Ag$_3$W in Fm$\bar{3}$m / EAM (force field) / cell volume V: 275.6 Å³ / number of formula units Z: 4 / volume per atom: 17.22 Å³
CuFeAsO6 in C2/c / r2SCAN+U / conventional cell volume (Z = 4): 355.3 Å³